Computed values

According to PBE0, L-SbOF has an E_g (PBE0) of 4.99 eV.